Computed values

Q: What does PBE give for ReBa₂NaO₆ (C2/m)?
A: The cell volume (Z = 2) is 296.6 Å³.

Q: What does PBEsol give for SiSb₃ (R3̄m)?
A: The conventional cell volume (hexagonal axes, Z = 6) is 640.8 Å³ and the volume per atom is 26.70 Å³.

Q: What does HSE06 give for AuBa₂O₂Br (R3̄m)?
A: The conventional cell volume (hexagonal axes) is 488.3 Å³, the number of atoms in the cell is 18 and the volume per atom is 27.13 Å³.

Task: estimate the rev-vdW-DF2 result for ScSbTe₃ (Cmc2₁).
Answer: cell volume (Z = 4) 645.2 Å³ and volume per atom 32.26 Å³

Q: What does PBEsol give for LuSeO₃F (P2₁/m)?
A: The conventional cell volume is 189.7 Å³, the number of formula units Z is 2 and the volume per atom is 15.80 Å³.

Q: What does r²SCAN give for InGe (P21/m)?
A: The unit cell volume is 2016 Å³, the number of formula units Z is 40 and the volume per atom is 25.20 Å³.

Task: estimate the HSE06 result for In₂AgNi₂Pd₃ (R3m).
Answer: conventional cell volume (hexagonal axes) 368.7 Å³, number of formula units Z 3 and volume per atom 15.36 Å³

Q: What does PBEsol give for AlGa₅Sb₆ (P31m)?
A: The unit-cell volume is 342.4 Å³, the number of formula units Z is 1 and the volume per atom is 28.54 Å³.

Q: What does PET-OMAD-S (machine-learned potential) give for CuLi₂ClBr₂ (P3m1)?
A: The unit cell volume (Z = 1) is 109.4 Å³.

Q: What does r2SCAN+SOC give for PtAuPd₆ (P4/mmm)?
A: The unit cell volume (Z = 1) is 121.9 Å³ and the volume per atom is 15.24 Å³.

Q: What does PBEsol give for Al2Cr2C3 (C2/m)?
A: The volume of the unit cell is 143.4 Å³, the number of formula units Z is 2 and the volume per atom is 10.24 Å³.

Q: What does r2SCAN+SOC give for Mg₂Ge₂P₃Bi (C2)?
A: The unit cell volume is 392.4 Å³, the number of formula units Z is 2 and the volume per atom is 24.53 Å³.

Task: estimate the r²SCAN result for SnS₂ (Pa3̄).
Answer: unit cell volume (12 atoms) 314.8 Å³

Q: What does r²SCAN give for TiZrSr₂O₆ (I4/m)?
A: The unit-cell volume is 259.1 Å³ and the number of formula units Z is 2.

Q: What does r²SCAN give for NbGe₂ (Fddd)?
A: The volume of the unit cell (24 atoms) is 391.7 Å³.

Task: estimate the PBE+U result for HoCoO3 (Pnma).
Answer: volume of the unit cell 207.6 Å³ and number of formula units Z 4